Simulation summary

* InSbS4 [Imma], at 600 K: r2SCAN lattice thermal conductivity κ_L in the a direction 2.8 W/(m K), lattice thermal conductivity κ_l in the b direction 2.3 W/(m K), LTC along the c-axis 2.1 W/(m K)
* Ca3Ce2ZrN6 [C2/m], at 600 K: r2SCAN lattice heat conductivity 3.1 W/(m K), isotope-pure lattice thermal conductivity (LTC) 3.1 W/(m K), lattice thermal conductivity of a polycrystal with 100 nm grains 2.5 W/(m K), thermal diffusivity due to phonons 1.2 mm²/s, volumetric heat capacity at constant volume 2.67 MJ/(m³ K), heat-capacity-weighted relative anharmonic linewidth (% of phonon frequency) 7.9